Calculated properties

According to PET-MAD-S 1.6 (machine-learned potential), Sn2GeSi (space group P-4m2) has a volume of the conventional unit cell of 112.7 Å³, a number of atoms in the cell of 4 and a volume per atom of 28.17 Å³.
According to DFT (PBEsol), cubic inverse perovskite Sr₃SiO has a cell volume (5 atoms) of 123.8 Å³.
According to GAM, CuSbS (space group Pmn21) has a unit cell volume (Z = 2) of 129.0 Å³ and a volume per atom of 21.50 Å³.
At the r2SCAN+rVV10 level, orthorhombic CsYMnSe₃ (space group Cmcm, #63) shows a cell volume V (24 atoms) of 726.5 Å³.
At the DFT (PBEsol) level, orthorhombic ZrAuPb (space group Pnma, #62) shows a volume of the unit cell of 253.7 Å³, a number of atoms in the cell of 12 and a volume per atom of 21.14 Å³.
At the r2SCAN+D3 level, B2 HfRu (space group Pm3̄m, #221) shows a conventional cell volume (Z = 1) of 33.32 Å³.
At the DFT (PBE) level, hexagonal diamond Si shows a unit cell volume (4 atoms) of 82.01 Å³ and a volume per atom of 20.50 Å³.
At the vdW-DF2 level, Cs2AgBiBr6 (space group Fm-3m) shows a unit cell volume (Z = 4) of 1596 Å³.
At the r2SCAN+rVV10 level, monoclinic HgSn₃SbAs (space group P2₁/m, #11) shows a conventional cell volume of 316.8 Å³ and a number of formula units Z of 2.
According to r2SCAN+rVV10, CdZn4S4Te (space group R3m) has a unit-cell volume (hexagonal axes, 30 atoms) of 663.6 Å³.
According to PET-MAD-S 1.6 (machine-learned potential), Nb2WCN2 (space group P3m1) has a cell volume V (Z = 1) of 64.95 Å³ and a volume per atom of 10.82 Å³.
At the EAM (force field) level, Ti6Mo3WAl2 (space group I4mm) (remark: doubtful: it relaxed to a cell whose proportions differ from the given one's by over 8%) shows a cell volume of 405.7 Å³, a number of atoms in the cell of 24 and a volume per atom of 16.90 Å³.
According to r2SCAN meta-GGA, tetragonal ScCoInAl₄ (space group P4/mmm, #123) has a unit-cell volume of 118.0 Å³ and a number of atoms in the cell of 7.
At the HISS level, tetragonal Pb₃HgSe₄ (space group P4/mmm, #123) shows a unit cell volume of 222.3 Å³ and a number of formula units Z of 1.
At the PET-MAD-S 1.6 (machine-learned potential) level, tetragonal Sc₂Hf₃ZrZn₆ (space group I4mm, #107) shows a unit-cell volume of 432.6 Å³ and a number of formula units Z of 2.
At the PET-OMAD-S (machine-learned potential) level, orthorhombic Pb₂Sn₂SeSTe₂ (space group Pmm2, #25) shows a volume of the unit cell of 234.8 Å³, a number of atoms in the cell of 8 and a volume per atom of 29.35 Å³.
According to PET-OMat-S (machine-learned potential), tetragonal CsPbBr₃ (space group I4/mcm, #140) has a conventional cell volume (Z = 4) of 840.8 Å³.
According to DFT-LDA, monoclinic LiAl(CN₂)₂ (space group C2/m, #12) has a volume of the unit cell (Z = 2) of 148.6 Å³.
At the r2SCAN meta-GGA level, orthorhombic Gd₂ReC₂ (space group Pnma, #62) shows a cell volume V of 341.0 Å³, a number of atoms in the cell of 20 and a volume per atom of 17.05 Å³.
At the r2SCAN meta-GGA level, rhombohedral Hf₄NbN₅ (space group R3̄m, #166) shows a cell volume V (hexagonal axes, 30 atoms) of 343.2 Å³.
At the PET-MAD-S 1.6 (machine-learned potential) level, hexagonal MoC₂ (space group P6₂22, #180) shows a unit cell volume (Z = 3) of 79.67 Å³.
At the r2SCAN meta-GGA level, NbVMo2 (space group F-43m) shows a cell volume V (Z = 4) of 248.5 Å³.
At the r2SCAN meta-GGA level, Zn4SSe3 (space group P3m1) shows a unit cell volume of 175.6 Å³, a number of formula units Z of 1 and a volume per atom of 21.95 Å³.
At the r2SCAN meta-GGA level, tetragonal Dy₄Cd (space group I4/mmm, #139) shows a unit cell volume of 292.9 Å³ and a number of atoms in the cell of 10.